Computed values

compound, symmetry, case, method, remark, result
Pd(NO₃)₂ (palladium nitrate), P2₁/c, lithium in an interstitial position (Liᵢ), r2SCAN+rVV10 with HSE06 band edges, further charges may be stable, "ZPL of the conduction-band-to-defect transition (initial charge state +1) 1.84 eV; relaxation energy E_rel (electron capture, initial charge +1) 0.72 eV; peak emission energy E_em for electron capture at charge +1 (if radiative) 1.12 eV; 300 K emission peak width (FWHM) for capture of a CBM electron by the +1 charge state 0.48 eV"
ZnInGaO4, R3m, Ir on Zn's site, HSE, further charges may be stable, zero-phonon energy for hole capture at a centre of charge +1 1.83 eV; Franck–Condon shift for hole capture at charge +1 1.06 eV; mean phonon energy ħω for hole capture at q = +1 62 meV; lower bound on the Huang–Rhys factor S for hole capture in charge state +1 17.1; classical NMP hole-capture barrier (initial charge state +1) 0.14 eV; peak emission energy E_em for hole capture at charge +1 (if radiative) 0.78 eV